Calculated properties

formula & space group & functional & field gradient Vzz (Cu) [×10²¹ V/m²] & quadrupole coupling size (Cu) [MHz] & highest NQR line (Cu) [MHz] \\
\hline
CuAu2Te4 & C2/m & r²SCAN & -0.86 & 4.59 & 2.30 \\